- W₂Se₃S (Cm): PBE+D3(BJ) cell volume V 462.5 Å³, number of formula units Z 4